Simulation summary

formula  symmetry  functional  remark  result
Sn5Rh6B2  P-62m, hexagonal  r²SCAN + spin-orbit coupling  The undoped crystal's own electrons and holes change the coefficient by 10 μV/K or more up to 10²¹ per cm³ at 300 K, up to 10²¹ at 600 K and up to 10²¹ at 900 K, and the second set's often at heavier doping and lower temperature too. Those values hang on the overlap, and on giving electrons and holes the same relaxation time. r2SCAN can close a real gap. HSE06 gives these bands no gap  S_a (undoped, 300 K) -3 uV/K; S_a (undoped, 600 K) -7 uV/K; S_a (undoped, 900 K) -12 uV/K; S_c (undoped, 300 K) 13 uV/K; S_c (undoped, 600 K) 19 uV/K; S_c (undoped, 900 K) 22 uV/K
Li2CdSn  F-43m  r2SCAN meta-GGA  -  calculated band gap 0.0 eV
melt-quenched amorphous Hf0.61Zr0.21La0.18O1.91  -  r²SCAN+rVV10  a learned potential made the glass  phonon heat capacity C_v(100 K) in the harmonic approximation 0.132 J/g·K; phonon heat capacity C_v(150 K) in the harmonic approximation 0.196 J/g·K; phonon heat capacity C_v(200 K) in the harmonic approximation 0.244 J/g·K; phonon heat capacity C_v(250 K) in the harmonic approximation 0.280 J/g·K; phonon heat capacity C_v(300 K) in the harmonic approximation 0.306 J/g·K; phonon heat capacity C_v(400 K) in the harmonic approximation 0.338 J/g·K
rutile-type osmium dioxide  -  DFT (PBEsol)  -  ħω_p (directional average) 3.462 eV; in-plane Drude plasma frequency 3.501 eV; Drude plasma frequency for light polarized along c 3.382 eV; directionally averaged resistivity–mean free path product 15.13 10⁻¹⁶ Ω m²; ρλ perpendicular to the c-axis 14.80 10⁻¹⁶ Ω m²; c-axis resistivity–mean free path product 15.83 10⁻¹⁶ Ω m²